Computed values

formula, space group, case, method, remark, result, measured
hexagonal Sc3Zr3MnBi2, P-62m, -, PBEsol+DMFT, -, electronic heat capacity coefficient γ 48.816 mJ/(mol K²), -
tetragonal BaCa2LaAu, P4/mmm, -, r2SCAN meta-GGA, -, energy above hull 83 meV/atom; cohesive energy 3.03 eV/atom; states at Fermi level 1.05 per eV per atom; unenhanced Sommerfeld coefficient 12.35 mJ/(mol K²); density 4.42 g/cm³; formation energy with spin-orbit coupling -0.325 eV/atom, -
Heusler Fe2TiSb, -, -, r2SCAN meta-GGA, -, energy above hull 137 meV/atom; cohesive energy 4.29 eV/atom; states at Fermi level 0.29 per eV per atom; unenhanced Sommerfeld coefficient 2.68 mJ/(mol K²); density 8.38 g/cm³; formation energy with spin-orbit coupling -0.143 eV/atom, -
cubic PtCo3Al4, Im-3m, -, PBEsol+DMFT, -, electronic heat capacity coefficient γ 37.040 mJ/(mol K²), -
tetragonal Co2CuIn, P4/mmm, -, PBEsol+DMFT, -, electronic heat capacity coefficient γ 71.04 mJ/(mol K²), -
Mo2C, Pbcn, -, r2SCAN meta-GGA, -, vibrational entropy (50 K) 3.0 J/(mol K); vibrational entropy (100 K) 16.5 J/(mol K); vibrational entropy (200 K) 43.8 J/(mol K); vibrational entropy (298 K) 65.1 J/(mol K); vibrational entropy (600 K) 110.7 J/(mol K); vibrational entropy (1000 K) 147.3 J/(mol K), "standard entropy = 65.8 J/(mol K) (orthorhombic, 298 K)"
tetragonal BaVO2H, P4/mmm, -, PBEsol+DMFT, -, electronic heat capacity coefficient γ 32.810 mJ/(mol K²), -
monoclinic LiRe2O2F6, C2, -, r2SCAN meta-GGA, -, energy above hull 17 meV/atom; cohesive energy 4.84 eV/atom; states at Fermi level 0.20 per eV per atom; unenhanced Sommerfeld coefficient 5.2 mJ/(mol K²); density 6.52 g/cm³; formation energy with spin-orbit coupling -2.316 eV/atom, -
rhombohedral Sc2AsP, R-3m, -, r2SCAN meta-GGA, -, energy above hull 3 meV/atom; cohesive energy 5.22 eV/atom; states at Fermi level 0.11 per eV per atom; unenhanced Sommerfeld coefficient 1.04 mJ/(mol K²); density 4.14 g/cm³, -
tetragonal YMgRh2, P4/mmm, -, r2SCAN meta-GGA, -, energy above hull 0.0 meV/atom; cohesive energy 4.88 eV/atom; states at Fermi level 0.35 per eV per atom; unenhanced Sommerfeld coefficient 3.32 mJ/(mol K²); density 7.64 g/cm³, -
tetragonal Rh2InSn, I4/mmm, -, r2SCAN meta-GGA, -, energy above hull 81 meV/atom; cohesive energy 4.56 eV/atom; states at Fermi level 0.43 per eV per atom; unenhanced Sommerfeld coefficient 4.08 mJ/(mol K²); density 10.94 g/cm³; formation energy with spin-orbit coupling -0.417 eV/atom, -
orthorhombic W5V3, Cmmm, -, PBEsol+DMFT, -, electronic heat capacity coefficient γ 10.272 mJ/(mol K²), -
orthorhombic Ca11Cu4In9, Cmmm, -, r2SCAN meta-GGA, -, energy above hull 39 meV/atom; cohesive energy 2.94 eV/atom; states at Fermi level 0.44 per eV per atom; unenhanced Sommerfeld coefficient 25.0 mJ/(mol K²); density 4.69 g/cm³, -
tetragonal Mg3ZnIn2, P4/mmm, -, r2SCAN meta-GGA, -, energy above hull 37 meV/atom; cohesive energy 2.00 eV/atom; states at Fermi level 0.36 per eV per atom; unenhanced Sommerfeld coefficient 5.04 mJ/(mol K²); density 4.86 g/cm³, -
trigonal BaIrRhO6, P-31c, -, PBEsol+DMFT, -, electronic heat capacity coefficient γ 7.659 mJ/(mol K²), -
Zr12AuIn3, P4/mmm, -, r2SCAN meta-GGA, -, energy above hull 28 meV/atom; cohesive energy 5.22 eV/atom; states at Fermi level 0.90 per eV per atom; unenhanced Sommerfeld coefficient 33.9 mJ/(mol K²); density 7.75 g/cm³; formation energy with spin-orbit coupling -0.297 eV/atom, -
"doubly substituted PdSn3 (Pd → Pt at 4 of 8 Pd sites, Sn → Zn at 12 of 24 Sn sites)", -, -, r2SCAN meta-GGA, it fails the test of stability, volume change on forming from the elements 4.97 %; heat of formation -0.323 eV/atom; energy above competing phases 0.027 eV/atom, -
monoclinic CrFe2SnC, C2/m, -, r2SCAN meta-GGA, -, energy above hull 130 meV/atom; cohesive energy 4.61 eV/atom; states at Fermi level 0.42 per eV per atom; unenhanced Sommerfeld coefficient 4.95 mJ/(mol K²); density 7.68 g/cm³; formation energy with spin-orbit coupling 0.129 eV/atom, -
rhombohedral Cs6PaO6, R-3, -, r2SCAN+rVV10, -, energy above hull 0.0 meV/atom; cohesive energy 4.30 eV/atom; states at Fermi level 0.54 per eV per atom; unenhanced Sommerfeld coefficient 16.5 mJ/(mol K²); density 5.84 g/cm³; formation energy with spin-orbit coupling -2.130 eV/atom, -
tetragonal Au2ZnGa, P4/mmm, -, r2SCAN meta-GGA, -, energy above hull 109 meV/atom; cohesive energy 2.91 eV/atom; states at Fermi level 0.26 per eV per atom; unenhanced Sommerfeld coefficient 2.44 mJ/(mol K²); density 13.33 g/cm³; formation energy with spin-orbit coupling -0.121 eV/atom, -
tetragonal LaPdAlSi2, I-4m2, -, r2SCAN meta-GGA, -, energy above hull 16 meV/atom; cohesive energy 4.98 eV/atom; states at Fermi level 0.24 per eV per atom; unenhanced Sommerfeld coefficient 2.85 mJ/(mol K²); density 5.94 g/cm³, -
triclinic C45H27EuO6, P1, -, r2SCAN+rVV10, -, energy above hull 173 meV/atom; cohesive energy 5.62 eV/atom; states at Fermi level 0.13 per eV per atom; unenhanced Sommerfeld coefficient 25.3 mJ/(mol K²); density 1.68 g/cm³, -
hexagonal HfNiP(11-20) slab, P63/mmc, 3.7 Å film, PBEsol+DMFT, -, electronic heat capacity coefficient γ 6.756 mJ/(mol K²), -
Y2SiO5, P21/c, -, r2SCAN meta-GGA, -, isochoric heat capacity (50 K) 18.4 J/(mol K); isochoric heat capacity (100 K) 57.6 J/(mol K); isochoric heat capacity (200 K) 113.6 J/(mol K); isochoric heat capacity (298 K) 144.0 J/(mol K); isochoric heat capacity (600 K) 180.0 J/(mol K); isochoric heat capacity (1000 K) 192.0 J/(mol K), -